Simulation summary

scheelite-type RbRuO4
functional: r2SCAN
total magnetic moment per atom: 0.00 Bohr magnetons per atom

B2 Ce1 Cl1 O4 (P-1, no. 2)
functional: r2SCAN+U
total magnetic moment per atom: 0.12 Bohr magnetons per atom

Eu2 N2 Yb1 (P-3m1, no. 164)
functional: r2SCAN+rVV10
total magnetic moment per atom: 2.75 Bohr magnetons per atom

K3MnNp2Te6 (C2/m)
functional: r2SCAN+rVV10
total magnetic moment per atom: 1.00 Bohr magnetons per atom

Co2 Fe3 Pt1 (Cmmm, no. 65)
functional: PBEsol
total magnetic moment per atom: 1.86 Bohr magnetons per atom

Ni1 Pt3, slab model of the (100) surface, about 8 Å thick, with vanadium in place of the outermost nickel
functional: WC
total magnetic moment per atom: 0.00 Bohr magnetons per atom

Cu3WO5 (Cm)
functional: r2SCAN+U
remark: the magnetic order is undecided
total magnetic moment per atom: 0.05 Bohr magnetons per atom

Tl2Np2TiS6 (C2/m)
functional: r2SCAN+rVV10
total magnetic moment per atom: 0.73 Bohr magnetons per atom

Ag1 Ge2 Hg1 O6 (C2/c, no. 15)
functional: r2SCAN
total magnetic moment per atom: 0.00 Bohr magnetons per atom

O2 Zr3 (Pmn2_1, no. 31)
functional: r2SCAN
total magnetic moment per atom: 0.00 Bohr magnetons per atom

Ag1 As1 C2 Mn4 (P-6m2, no. 187)
functional: PBEsol+SOC
total magnetic moment per atom: 1.06 Bohr magnetons per atom

Hf2 N3 Y1 (C2/m, no. 12)
functional: r2SCAN
total magnetic moment per atom: 0.00 Bohr magnetons per atom

Ba1 Mn2 Sn2 (I4/mmm, no. 139)
functional: PBEsol
total magnetic moment per atom: 0.00 Bohr magnetons per atom

Mn1 Te4 Zn3 (P-43m, no. 215)
functional: r2SCAN+rVV10
total magnetic moment per atom: 0.00 Bohr magnetons per atom

Cs2 F6 Ni1 Zn1 (R-3m, no. 166)
functional: r2SCAN+U
total magnetic moment per atom: 0.00 Bohr magnetons per atom

Al13 Cr4 Si4 (F-43m, no. 216)
functional: r2SCAN
total magnetic moment per atom: 0.11 Bohr magnetons per atom

Ba1 Gd2 Se3 (C2/m, no. 12), under biaxial strain of -0.8% in the (100) plane
functional: r2SCAN
total magnetic moment per atom: 0.00 Bohr magnetons per atom

Ag3 Cu1 F8 (C222, no. 21)
functional: r2SCAN+U
total magnetic moment per atom: 0.17 Bohr magnetons per atom

S3 V1 (P2_1/m, no. 11)
functional: r2SCAN+rVV10
total magnetic moment per atom: 0.00 Bohr magnetons per atom

Ca6AuO8 (I4/mmm)
functional: r2SCAN
total magnetic moment per atom: 0.00 Bohr magnetons per atom

Co1 Ir2 S5 (P6_3/mmc, no. 194)
functional: r2SCAN+rVV10
remark: the magnetic order is undecided
total magnetic moment per atom: 0.15 Bohr magnetons per atom

Ba2 O6 Ru1 Tl1 (C2/m, no. 12)
functional: r2SCAN
total magnetic moment per atom: 0.00 Bohr magnetons per atom

In1 N1 Sc2 (Cmcm, no. 63)
functional: r2SCAN
total magnetic moment per atom: 0.14 Bohr magnetons per atom

Ba1 O6 Sn1 V2 (P4/mmm, no. 123)
functional: r2SCAN
total magnetic moment per atom: 0.20 Bohr magnetons per atom

N4 Na1 (I4_1/amd, no. 141)
functional: r2SCAN+rVV10
total magnetic moment per atom: 0.00 Bohr magnetons per atom

Cu1 P2 Se1 (Pbca, no. 61)
functional: r2SCAN
total magnetic moment per atom: 0.00 Bohr magnetons per atom

Ag1 Sb1 Te1 (C2/m, no. 12)
functional: rev-vdW-DF2
total magnetic moment per atom: 0.00 Bohr magnetons per atom

Ni7Fe10TiO24 (C2/m)
functional: r2SCAN
total magnetic moment per atom: 0.00 Bohr magnetons per atom

Al1 Fe1 Hf2 (P4/mmm, no. 123)
functional: LDA
total magnetic moment per atom: 0.21 Bohr magnetons per atom

Ag1 Ga1 Mn2 Te4 (I-42m, no. 121), lattice parameters set to AgZn2GaTe4 values
functional: PBEsol
total magnetic moment per atom: 1.21 Bohr magnetons per atom

spinel cobalt gallate
functional: r2SCAN
total magnetic moment per atom: 0.00 Bohr magnetons per atom

B4 Mn1 V1 W1 (Imm2, no. 44)
functional: r2SCAN
total magnetic moment per atom: 0.00 Bohr magnetons per atom